MgPtZn (Imma) / DFT (r2SCAN) / rigidity modulus 59.7 GPa / E 155 GPa / transverse contraction ratio 0.30 / ρ<sub>calc</sub> 9.81 g/cm³ / incompressibility K 127 GPa / elastic anisotropy index Aᵁ 0.71